Calculated properties

r2SCAN predicts that SrPa2PuO8 in I-4m2 has a unit cell volume (Z = 2) of 322.1 Å³ and a volume per atom of 13.42 Å³. SevenNet-0 (machine-learned potential) gives MoWTa in I4mm a unit cell volume of 100.1 Å³, a number of atoms in the cell of 6 and a volume per atom of 16.69 Å³. r2SCAN+rVV10 predicts that TmDyGeI2 in R3m has a unit cell volume (hexagonal axes, Z = 3) of 473.9 Å³. PBEsol gives VWO4 in Pnc2 (remark: doubtful) a unit cell volume (Z = 2) of 124.3 Å³. HSE03 predicts that In2AlB3P3Sb3 in P31m has a unit cell volume (Z = 1) of 250.5 Å³. mBEEF gives AuRhNb6 in Pm-3 a unit cell volume of 135.8 Å³, a number of atoms in the cell of 8 and a volume per atom of 16.98 Å³. PET-OMat-S (machine-learned potential) gives FeMnGe2 in P21 a unit cell volume of 105.5 Å³, a number of atoms in the cell of 8 and a volume per atom of 13.18 Å³. BEEF-vdW predicts that WNbTaC3 in Fmm2 has a unit cell volume of 263.9 Å³, a number of atoms in the cell of 24 and a volume per atom of 10.99 Å³. r2SCAN gives Cu2SiS3 in Imm2 a unit cell volume (Z = 2) of 209.3 Å³. PBEsol predicts that Pt7Ti in I4/mmm has a unit cell volume of 238.6 Å³ and a number of formula units Z of 2. PBE gives clausthalite (lead(II) selenide) a unit cell volume of 240.5 Å³, a number of atoms in the cell of 8 and a volume per atom of 30.06 Å³. r2SCAN gives Ga2Ra3O5F2 in I4/mmm a unit cell volume of 375.4 Å³ and a number of formula units Z of 2. r2SCAN predicts that Zn12Mg in P6/mmm has a unit cell volume of 196.2 Å³ and a number of formula units Z of 1. rigid-ion Morse (force field) predicts that NaCl-type barium monoxide has a unit cell volume of 166.5 Å³ and a number of atoms in the cell of 8. PET-OMat-S (machine-learned potential) predicts that Mg2ScAg in P4mm has a unit cell volume (Z = 1) of 84.66 Å³ and a volume per atom of 21.16 Å³. PBEsol gives RaSiCl6 in R-3 a unit cell volume (hexagonal axes) of 576.1 Å³ and a number of formula units Z of 3.